Simulation summary

Calculations on a germanium-on-hafnium antisite defect in cubic Hf3GeO8 [No. 215] with r2SCAN with HSE06 band edges yield a number of unpaired electrons per defect of charge +2 of 0.00, a number of unpaired electrons per defect of charge +1 of 1, a number of unpaired electrons per defect of charge 0 of 0.00 and a number of unpaired electrons per defect of charge -2 of 0.00.

With PBEsol on HSE06 bands + spin-orbit coupling, we obtain for CuPt-ordered Ga2PAs (under biaxial strain of +0.5% in the (0001) plane) an electron mobility (directional average, 300 K) of 1777 cm2/V·s, an average in-plane electron mobility at 300 K (strain plane) of 2099 cm2/V·s, an orientation-averaged mobility of holes at 300 K of 392.7 cm2/V·s and an average hole drift mobility in the plane of strain at 300 K of 498.2 cm2/V·s. In the lab, GaP0.5As0.5 (alloy, F-43m) shows an electron mobility of 250 cm²/(V s) (single crystal, film, 1.5e+17 carriers per cm³, 300 K, epitaxial, n-type, Se, Te or Sn doped).

With r2SCAN+rVV10, we obtain for monoclinic Ti2TeSe6 [No. 12] (at 300 kelvin) a frequency at which the normalised accumulated lattice thermal conductivity for 100 nm crystallites reaches 50% of 38 cm⁻¹ and a frequency at which the normalised accumulated lattice thermal conductivity for 100 nm crystallites reaches 90% of 97 cm⁻¹.

With PET-OMat-S (machine-learned potential), we obtain for orthorhombic V2CuRuNi2Ga2 [No. 21] (remark: without LO-TO splitting) a maximum zone-center phonon frequency (no LO-TO splitting) of 281 cm⁻¹.

Calculations on Li2NbVS4 [Pmma] with r2SCAN+rVV10 with independent particles and HSE06's gap, where absorption reaches 1 per μm (remark: by direct transitions alone, 0.28 eV above the indirect gap) yield an optical absorption edge taken at α = 1 μm⁻¹ of 1.49 eV.

Calculations on KLaO2 [R-3m] with DFT-r2SCAN yield a conduction-band effective mass of 0.85 m0.

Calculations on orthorhombic intermetallic TiFeNiPt [No. 47] with DFT-r2SCAN yield a density of states at the Fermi energy of 0.34 per eV per atom.

With HLE17, we obtain for Sc2Pd3Ag [P4mm] (+1% biaxial strain in the (001) plane) a density of states within about 0.2 eV of the Fermi energy of 0.596 states/eV per atom.

With PET-OMAD-S (machine-learned potential), we obtain for cubic disodium selenide [No. 224] a K_0 of 12 GPa.

Calculations on monoclinic Tl2NpSnS4 (thallium neptunium tin sulfide) [No. 10] with r2SCAN+rVV10 yield an energy separation to the next valence band of the same spin of 0.68 eV.

With DFT-r2SCAN, we obtain for orthorhombic potassium lutetium double molybdate [No. 60] a principal EFG component V_zz at the K site of 1.49 ×10²¹ V/m², an asymmetry parameter of the electric field gradient at K of 0.26, a size of the K NMR quadrupolar coupling C_Q of 2.18 MHz, a highest K NQR frequency of 1.10 MHz, a principal EFG component V_zz at the Lu site of -14.3 ×10²¹ V/m² and an asymmetry parameter of the electric field gradient at Lu of 0.52.

Calculations on monoclinic BaCaFeN2 (barium calcium iron nitride) [No. 12] (at 300 kelvin) with DFT-r2SCAN yield a frequency at which the normalised accumulated lattice thermal conductivity reaches 50% of 44 cm⁻¹ and a frequency at which the normalised accumulated lattice thermal conductivity reaches 90% of 101 cm⁻¹.

With DFT-r2SCAN, we obtain for monoclinic GaSi3C3N [No. 6] (at 300 kelvin) a frequency at which the normalised accumulated lattice thermal conductivity for 100 nm crystallites reaches 50% of 260 cm⁻¹ and a frequency at which the normalised accumulated lattice thermal conductivity for 100 nm crystallites reaches 90% of 419 cm⁻¹.

Calculations on orthorhombic Zn5Te4S [No. 44] with r2SCAN+rVV10 yield a 11 component of the elastic stiffness tensor in Voigt notation of 97.5 GPa, a 12 component of the elastic stiffness tensor in Voigt notation of 25.1 GPa, a 13 component of the elastic stiffness tensor in Voigt notation of 44.3 GPa, a 22 component of the elastic stiffness tensor in Voigt notation of 100 GPa, a 23 component of the elastic stiffness tensor in Voigt notation of 45.4 GPa and a 33 component of the elastic stiffness tensor in Voigt notation of 77.3 GPa.

Calculations on monoclinic Ag2ZnF5 (silver zinc fluoride) [No. 9] with r2SCAN + spin-orbit coupling yield a spin magnetization of 0.11 T.

Calculations on monoclinic Cd2Ge2AsP3 [No. 5] with DFT-r2SCAN yield a largest linear electro-optic coefficient of 5.02 pm/V, a maximum electro-optic figure of merit n³r of 198 pm/V and a maximum electro-optic figure of merit n³r/ε (ε along the field) of 14.1 pm/V.

With r2SCAN+rVV10, we obtain for non-crystalline Ge-Se-As-Te (25 at.% Se, 20 at.% As and 19 at.% Te, balance Ge) (remark: a learned potential made the glass; this method failed its lab check; its conductivities tend to be low) a k_AF (T = 600 K) of 0.160 W/(m K).

With DFT-r2SCAN, we obtain for orthorhombic PtSi2 (platinum silicide) [No. 64] an average net Bader charge per Pt atom of -1.64 e and an average net Bader charge per Si atom of 0.82 e.

Calculations on monoclinic intermetallic Hf7Mn2 [No. 12] with DFT-PBEsol yield a formation energy per atom of -0.07 eV per atom.

With r2SCAN+rVV10, we obtain for P-3m1 SiTe2(10-10) on P63mc AlN(10-10) a shortest interatomic distance across the interface of 1.74 Å and a dipole potential step across the interface of 0.393 eV.

Calculations on tetragonal Hf5Te4 (hafnium telluride) [No. 87] with DFT-r2SCAN yield an a-axis CTE at 300 K of 9.9 ppm/K, an α_b (300 K) of 9.9 ppm/K and a lattice thermal expansion coefficient (1/c)(dc/dT) at 300 K of 13.2 ppm/K.

Calculations on a (3 1 -3) slab of monoclinic AgCd2GaSe4 (silver cadmium gallium selenide) [No. 8] with r2SCAN+rVV10 yield an E_surf of 0.42 J/m^2.

With DFT-r2SCAN, we obtain for tetragonal La2Ni3As4 (lanthanum nickel arsenide) [No. 115] an Im ε_inter at ħω = 0.5 eV of 32, an Im ε_inter at ħω = 0.75 eV of 28, an Im ε_inter at ħω = 1 eV of 25, an Im ε_inter at ħω = 1.25 eV of 19, an Im ε_inter at ħω = 1.5 eV of 20 and an Im ε_inter at ħω = 2 eV of 14.

Calculations on Si on Ga's site in AgMgGaSe3 [Cm] (in the growth that favours it most) with r2SCAN+rVV10 with HSE06 band edges (remark: further charges may be stable) yield an E_f(q = +1, E_F = E_VBM) of 0.24 eV and an E_f(q = -1, E_F = E_VBM) of 3.20 eV.